First-principles data

r²SCAN+rVV10 gives Li(100) (Im3̄m) deposited on NiAs(101̄1) (P6₃/mmc), coincidence cell 3 a work per unit area to separate the interface into two free surfaces of 2.24 J/m2, a minimum atom–atom distance between film and substrate of 2.44 Å and a ΔΦ (Li relative to NiAs) of -1.98 eV. r²SCAN+rVV10 predicts that Fm-3m NaCl(100) on Fd-3m Si(110), fit 3 has a work per unit area to separate the interface into two free surfaces of 0.160 J/m2, a minimum atom–atom distance between film and substrate of 3.29 Å and an interface dipole of -0.353 eV. r²SCAN+rVV10 gives the interface between Zn(0001) and B-terminated aluminium diboride-type ZrB₂(0001) a reversible work per unit area to separate the interface into two free surfaces of 2.69 J/m2, a metal–substrate work of adhesion W_a (not exceeding 2σ_metal) of 1.15 J/m2, an angle of contact of 0 degrees and an interlayer distance at the interface of 2.01 Å. r²SCAN+rVV10 predicts that MoB₂(101̄4) (R3̄m) deposited on Y₃Ge₄(001) (Cmcm) has a work per unit area to separate the interface into two free surfaces of 2.57 J/m2, a minimum atom–atom distance between film and substrate of 2.11 Å and a ΔΦ (MoB₂ relative to Y₃Ge₄) of 0.94 eV.